| Compound | Method | Remark | Defect formation energy [eV] |
|---|---|---|---|
| fourfold F beside Ge and Sr in ZrO2 at Δμ(O) = −1.2 eV | HSE06 | Fermi level 2 eV below the conduction edge | 0.959 |